Calculated properties

Heusler Co2FeGa; LAK; total magnetic moment per atom: 1.41 Bohr magnetons per atom; vs measured: saturation moment per atom = 1.29 μB (at 4.2 or 5 K)
YHf2B6 (yttrium hafnium boride) (space group P6/mmm, No. 191); DFT (r2SCAN); ε2 at 0.5 eV excluding the intraband (Drude) term: 5.2; ε2 at 0.75 eV excluding the intraband (Drude) term: 8.1; ε2 at 1 eV excluding the intraband (Drude) term: 5.5; ε2 at 1.25 eV excluding the intraband (Drude) term: 6.9; ε2 at 1.5 eV excluding the intraband (Drude) term: 9.6; ε2 at 2 eV excluding the intraband (Drude) term: 13
SrPdAuGa2 intermetallic (space group P4/nmm, No. 129); DFT (r2SCAN); ε1 at 633 nm: -14; ε2 at 633 nm: 15
K5AgO2Po (space group P4/mmm, No. 123); DD-RSH-CAM; computed minimum direct energy gap: 3.420 eV